r2SCAN gives ZnMn2N (Cmcm) a volume of the unit cell of 189.1 Å³ and a number of formula units Z of 4.
HSE06 gives YCrF6 (R-3) a volume of the unit cell (hexagonal axes) of 405.6 Å³ and a number of formula units Z of 3.
HSE06 predicts that Pt4RhFe (Amm2) (remark: doubtful) has a volume of the unit cell of 176.9 Å³ and a number of formula units Z of 2.
r2SCAN gives RhSm2Ca5 (C2/m) a volume of the unit cell (32 atoms) of 1214 Å³.
PBEsol predicts that ZrUCsTe5 (Pmma) has a volume of the unit cell of 529.2 Å³ and a number of formula units Z of 2.
PBEsol gives In3Th5B (P6_3/mcm) a volume of the unit cell of 486.5 Å³ and a number of formula units Z of 2.
r2SCAN predicts that Al2OsFeTa2 (P4/mmm) has a volume of the unit cell of 89.16 Å³ and a number of atoms in the cell of 6.
r2SCAN gives Au8GeSb2 (C2/m) a volume of the unit cell (Z = 2) of 442.2 Å³.
r²SCAN-L predicts that Y2PTe (R-3m) has a volume of the unit cell (hexagonal axes, Z = 3) of 308.4 Å³.
PET-OMAD-S (machine-learned potential) predicts that CsRbAuCl (R3m) has a volume of the unit cell (hexagonal axes, 12 atoms) of 481.9 Å³.
r2SCAN predicts that WTa5Si8 (Amm2) has a volume of the unit cell (Z = 2) of 416.9 Å³.
r2SCAN predicts that hafnium nitride bromide (HfNBr) (Pmmn) has a volume of the unit cell of 131.8 Å³ and a number of formula units Z of 2.